crystal  space group  theory  result
rhombohedral AlGaP2  R3m  r2SCAN meta-GGA  unit cell volume (hexagonal axes) 244.4 Å³; number of formula units Z 3; volume per atom 20.37 Å³
FeAl  Pm-3m  EAM (force field)  unit cell volume (Z = 1) 26.91 Å³
tetragonal Li2CN2 (lithium cyanamide)  I4/mmm  GGA-PBEsol  unit cell volume 116.3 Å³; number of atoms in the cell 10
Cd3SbBr3  Pm  r2SCAN meta-GGA  unit cell volume (Z = 1) 258.4 Å³
monoclinic HgSO4 (mercuric sulfate)  C2/c  r²SCANh  unit cell volume 323.5 Å³; number of formula units Z 4; volume per atom 13.48 Å³
orthorhombic AgCuIn2S8Sb2  Imm2  PET-OMat-S (machine-learned potential)  unit cell volume (28 atoms) 637.4 Å³; volume per atom 22.76 Å³
tetragonal MgS (magnesium sulfide)  P42/mnm  r2SCAN meta-GGA  unit cell volume (Z = 4) 189.2 Å³; volume per atom 23.65 Å³
Hf2ZrSi3O12  P1  SevenNet-0 (machine-learned potential)  unit cell volume 293.1 Å³; number of atoms in the cell 18